troilite (iron(II) sulfide) (P-62c); r²SCAN + SOC; m_orb(Fe) for M ∥ c: 0.046 μB; iron orbital moment m_orb for S ∥ a: 0.040 μB
Bi1 Ca2 Cl8 Na1 (P2/m); r²SCAN+rVV10; effective electron mass m*_e (∥ [101]): 0.37 m0; effective mass of electrons at an angle of 2° to [10−1]: 25 m0
Ba4Pt3O9 (P1); r²SCAN+rVV10; ΔH_f: -1.98 eV per atom
S5 Sc7 Si1 (Cmcm); r²SCAN (remark: metallic, and in good metals electrons carry most of the heat); K/μ: 1.80; longitudinal sound velocity: 7.09 km/s; transverse elastic wave velocity v_t: 4.01 km/s; average sound speed v_avg: 4.46 km/s; θ_D: 502 K; lower limit of lattice thermal conductivity: 1.2 W/(m K)
F1 Fe1 Na1 O4 S1 (P-1); r²SCAN; lattice parameter a: 5.468 Å; b-axis length: 5.469 Å; unit cell dimension c: 7.164 Å
Ca2 Mn2 O5 (Ima2); r²SCAN+U; avg. Bader charge (Ca): 1.59 e; avg. Bader charge (Mn): 1.73 e; avg. Bader charge (O): -1.33 e
Ge1 Rh6 V1 (P4/mmm); r²SCAN; N(E_F): 0.62 per eV per atom
tetragonal BaTe2(100) with a rhombohedral ZnCO3(10-14) overlayer; r²SCAN+rVV10 with HSE06 band edges; ΔE_v (ZnCO3 relative to BaTe2): -3.83 eV; ΔE_c (ZnCO3 relative to BaTe2): 0.932 eV
B2 MnZn (Pm-3m), (100) surface, ending in Zn over Mn; r²SCAN; WF: 4.08 eV
MgZr3N4 (I4/mmm); r²SCAN; density ρ: 6.30 g cm⁻³; energy relative to the most stable decomposition products: 14 meV atom⁻¹; atomisation energy per atom: 6.54 eV per atom; DOS(E_F): 0.22 per eV per atom
Ag1 La2 Sn1 (P4/mmm); r²SCAN; ΔH_f: -0.57 eV per atom
F6 Fr2 Hg1 Na1 (Fm-3m); r²SCAN; average volume of francium atoms by Bader partitioning: 35.4 Å³; average volume of sodium atoms by Bader partitioning: 8.4 Å³; average volume of mercury atoms by Bader partitioning: 15.5 Å³; average volume of fluorine atoms by Bader partitioning: 15.4 Å³